{"formula": "MnRh₃Ga₂", "sg": "P3̄m1", "case": "ferromagnetic alignment", "xc": "DFT (PBEsol)", "mean atomic volume [Å3/atom]": 13.4}
{"formula": "Mg₂Zn₃O₅", "sg": "Imm2", "case": "-3% (001) biaxial strain", "xc": "DFT (r2SCAN)", "a [Å]": 3.140, "lattice constant b [Å]": 15.67, "length of lattice vector c [Å]": 4.721, "density [g/cm³]": 4.644, "average distance from each atom to its closest neighbor [Å]": 1.955, "minimum first-shell distance around Mg [Å]": 1.948}
{"formula": "CaIn₂O₄ (calcium indate)", "sg": "Pnma", "case": "mobile holes (h⁺)", "xc": "r2SCAN with spin–orbit coupling", "maximum power factor divided by relaxation time at 300 K [×10¹⁰ W/(m K² s)]": 22, "maximum power factor divided by relaxation time at 600 K [×10¹⁰ W/(m K² s)]": 29, "maximum power factor divided by relaxation time at 900 K [×10¹⁰ W/(m K² s)]": 29}
{"formula": "AcCr₄Se₈", "sg": "R3̄m", "xc": "r2SCAN+rVV10", "calculated E_g (with SOC) [eV]": 0.00}
{"formula": "Cd₂Si₂AsP₃", "sg": "C2", "xc": "DFT (r2SCAN)", "remark": "signs depend on the cell's orientation", "piezoelectric modulus e14 [C m⁻²]": -0.08, "piezoelectric modulus e16 [C m⁻²]": -0.05, "piezoelectric modulus e21 [C m⁻²]": -0.15, "piezoelectric modulus e22 [C m⁻²]": 0.01, "piezoelectric modulus e23 [C m⁻²]": 0.16, "piezoelectric modulus e25 [C m⁻²]": 0.08}
{"formula": "Ca₃RuGa₃", "sg": "C2/m", "case": "Ru-99 Moessbauer spectrometry", "xc": "DFT (r2SCAN)", "isomeric shift of ruthenium referred to Ru metal [mm/s]": -0.35, "ruthenium nuclear quadrupole coupling e²Qq [mm/s]": -0.20, "electric field gradient V_zz at Ru [×10²¹ V/m²]": -2.59, "quadrupole asymmetry parameter for ruthenium": 0.14}
{"formula": "B2 RhGa", "xc": "r2SCAN with spin–orbit coupling", "remark": "The undoped crystal's own electrons and holes change the coefficient by 10 μV/K or more up to 10²¹ per cm³ at 300 K, up to 10²¹ at 600 K and up to 10²¹ at 900 K, and the second set's often at heavier doping and lower temperature too. Those values, of which some even have their sign reversed, hang on the overlap, and on giving electrons and holes the same relaxation time. HSE06 gives these bands no gap", "intrinsic Seebeck coefficient at 300 K [μV/K]": -4, "intrinsic Seebeck coefficient at 600 K [μV/K]": -9, "intrinsic Seebeck coefficient at 900 K [μV/K]": -14}
{"formula": "As₂Se₃ (arsenic triselenide)", "sg": "Cmcm", "xc": "DFT (r2SCAN)", "E_f [eV/atom]": -0.08, "experiment": "As2Se3 (phase not stated): formation enthalpy = -24.5 kcal/mol (298 K)"}
{"formula": "Zn₈SO₇", "sg": "P3m1", "xc": "PET-MAD-S 1.6 (machine-learned potential)", "ZnO–ZnS mixing energy (P63mc endmembers as reference) [meV per atom]": 50.83}
{"formula": "InGa₃N₄", "sg": "Cm", "case": "N self-interstitial (Nᵢ), atomic chemical potentials pinned by the products of host decomposition", "xc": "r2SCAN with HSE06 band edges", "defect formation energy at mid-gap [eV]": 3.06}
{"formula": "RbCd(NO₂)₃", "sg": "R3", "xc": "DFT (r2SCAN)", "Pugh's ductility index (B/G)": 2.42, "longitudinal sound velocity [km/s]": 3.92, "transverse acoustic velocity [km/s]": 2.02, "average speed of sound [km/s]": 2.26, "characteristic Debye temperature Θ [K]": 279, "minimum lattice thermal conductivity [W/mK]": 0.76}
{"formula": "BaNi4Si12", "sg": "Im-3", "xc": "DFT (r2SCAN)", "barium 5d density of states at the Fermi energy per eV per barium atom": 0.32, "nickel 3d density of states at the Fermi energy per eV per nickel atom": 0.25, "silicon 3p density of states at the Fermi energy per eV per silicon atom": 0.35}
{"formula": "Nb₅Pd₄As₄", "sg": "I4/m", "xc": "DFT (PBEsol)", "intrinsic resistivity at 300 K [micro-ohm cm]": 88.0}
{"formula": "NaPbF3", "sg": "R3c", "xc": "r2SCAN, harmonic", "highest frequency in the r²SCAN phonon dispersion [cm⁻¹]": 382, "ω_min at cell-doubling q-points (r2SCAN, negative if imaginary) [cm⁻¹]": 26, "first phonon band gap edge ratio from r2SCAN (upper/lower, 1 when there is no gap)": 1.28, "r2SCAN harmonic volumetric specific heat at 298 K [MJ/(m³·K)]": 2.408}
{"formula": "1T-HfSe2", "sg": "P-3m1", "xc": "r2SCAN+rVV10 shifted to the HSE06 gap", "calculated optical absorption onset relative to E_g [eV]": 1.10, "absorption threshold for vertical transitions at α = 10 μm⁻¹ [eV]": 2.32, "α_dir(589 nm) [per μm]": 0.00, "photovoltaic efficiency limit of a 0.5 μm film from direct optical transitions [%]": 7.3}
{"formula": "Cu₂SiSeS₂", "sg": "Imm2", "case": "(121) facet", "xc": "DFT (r2SCAN)", "remark": "may be polar", "surface energy [J/m2]": 0.47}
{"formula": "gadolinium aluminate perovskite", "sg": "Pnma", "xc": "DFT (r2SCAN)", "specific heat (300 K) [kJ/(kg K)]": 0.401}
{"formula": "LuBiO4", "sg": "P2/c", "xc": "DFT (r2SCAN)", "electron DOS mass m_de [m0]": 0.32, "N_c at 300 K [per cm³]": 4.6e+18, "energy difference between the first and second conduction bands [eV]": 1.74, "hole effective mass m_h* [m0]": 2.9, "hole density-of-states effective mass [m0]": 5.3, "N_V (300 K) [per cm³]": 3.1e+20}
{"formula": "Cd₄TeSe₃", "sg": "P4̄3m", "case": "neutral Cd vacancy (V_Cd), in the cadmium-rich limit", "xc": "r2SCAN+rVV10", "ΔM_net [μ_B]": 0.0}
{"formula": "Ti2WSi2", "sg": "P4/mbm", "xc": "DFT (r2SCAN)", "titanium 3d density of states at the Fermi energy per eV per titanium atom": 0.44, "tungsten 5d density of states at the Fermi energy per eV per tungsten atom": 0.44, "silicon 3p density of states at the Fermi energy per eV per silicon atom": 0.070}
{"formula": "Yb2MgOsO6", "sg": "R-3", "xc": "DFT (r2SCAN)", "number of electrons in occupied 5d states per Yb atom": 1.0, "normalized first moment of the occupied Yb 5d projected density of states about the VBM [eV]": -5.08, "number of electrons in occupied 4f states per Yb atom": 13.4, "normalized first moment of the occupied Yb 4f projected density of states about the VBM [eV]": -1.15, "number of electrons in occupied 5d states per Os atom": 5.3, "normalized first moment of the occupied Os 5d projected density of states about the VBM [eV]": -5.04}
{"formula": "PtAl₅", "sg": "P3̄m1", "xc": "DFT (LDA)", "mean atomic volume [Å3/atom]": 15.5}
{"formula": "Sr₂Ir₁₂Si₇", "sg": "P3̄", "xc": "DFT (r2SCAN)", "avg. Bader charge (Sr) [e]": 1.36, "avg. Bader charge (Ir) [e]": -0.98, "avg. Bader charge (Si) [e]": 1.29}
{"formula": "BSe (boron monoselenide)", "case": "two-dimensional structure, bilayer, one layer rotated by 180°, Se at the hollow site", "xc": "MS-B86bl", "calculated lowest direct bandgap [eV]": 3.427}
{"formula": "CaPd(PO₄)₂", "sg": "P3̄", "xc": "DFT (r2SCAN)", "convex hull distance ΔE_hull [meV per atom]": 61, "atomisation energy per atom [eV/atom]": 5.07, "density [g/cm³]": 4.07}
{"formula": "Pt₂TeSe", "sg": "R3m", "xc": "r2SCAN+rVV10", "electric field gradient V_zz at Te [×10²¹ V/m²]": -15.5, "quadrupole asymmetry parameter for tellurium": 0.00, "electric field gradient V_zz at Se [×10²¹ V/m²]": -5.61, "quadrupole asymmetry parameter for selenium": 0.00}
{"formula": "C₁₁H₁₆N₂O₆Zn", "sg": "P1", "xc": "r2SCAN+rVV10", "∂E_g/∂p [meV/GPa]": -109, "calculated slope of E_g versus the natural logarithm of volume [eV]": 2.30, "calculated dE_g^dir/d ln V [eV]": 2.06, "bulk modulus [GPa]": 21.1}
{"formula": "CaMgTaN3", "sg": "C2", "xc": "hybrid DFT (HSE06)", "mean atomic volume [Å3/atom]": 13.9}
{"formula": "Hf₅Zn₃", "sg": "P4/mmm", "xc": "DFT (r2SCAN)", "B_0 [GPa]": 120}
{"formula": "(SOF₃)(PF₆)", "sg": "Pnma", "xc": "r2SCAN+rVV10", "density [g/cm³]": 2.81, "formation energy ΔE_cp relative to the most competing phases [meV per atom]": 60, "atomisation energy per atom [eV/atom]": 3.73}
{"formula": "CdZnSe₂", "sg": "Pmn2₁", "case": "(110) facet, outermost layer CdZnSe₂, subsurface CdZnSe₂, from the bulk band edges", "xc": "r2SCAN+rVV10", "surface ionization potential [eV]": 5.90}
{"formula": "Hf₄AlAs", "sg": "I422", "xc": "PBEsol with spin–orbit coupling", "resistivity ρ_a at T = 300 K [micro-ohm cm]": 39, "electrical resistivity along the c axis at 300 K [micro-ohm cm]": 25}